{"formula": "yttrium iridium germanide YIrGe2", "sg": "Immm", "xc": "HSE06 + spin-orbit coupling", "intrinsic σ/τ at 300 K [×10¹⁸ per Ω m s]": 200, "intrinsic σ/τ at 600 K [×10¹⁸ per Ω m s]": 200, "intrinsic σ/τ at 900 K [×10¹⁸ per Ω m s]": 200}